DFT results

La4Y3ScS8 in R-3m; DFT-r2SCAN; electric field gradient Vzz at Y: 0.75 ×10²¹ V/m²; electric field gradient asymmetry η at the yttrium nucleus: 0.38; electric field gradient Vzz at Sc: -0.06 ×10²¹ V/m²; electric field gradient asymmetry η at the scandium nucleus: 0.00; Sc quadrupolar coupling magnitude: 0.333 MHz; maximum scandium nuclear quadrupole resonance (NQR) frequency: 0.071 MHz
tetragonal strontium titanium palladium antimonide (Sr2TiPd4Sb3) in P-4m2; DFT-r2SCAN; size of the spin moment per titanium atom with spin-orbit interaction included: 0.95 μB; net spin magnetic moment including spin–orbit interaction: 1.25 μB per formula unit
trigonal silver neptunium selenide (Ag2NpSe3) in P31m; r2SCAN+rVV10; effective mass of electrons in the (001) plane: 31 m0
EuB2S4 in P21/c; r2SCAN shifted to the HSE06 gap; lowest photon energy with direct absorption coefficient α_dir ≥ 1 μm⁻¹: 3.04 eV; computed onset energy in excess of the band gap Eg: 0.11 eV; lowest photon energy with direct absorption coefficient α_dir ≥ 10 μm⁻¹: 3.14 eV; direct absorption coefficient at 589 nm: 0.00 per μm; photovoltaic efficiency limit of a 0.5 μm film from direct optical transitions: 4.0 %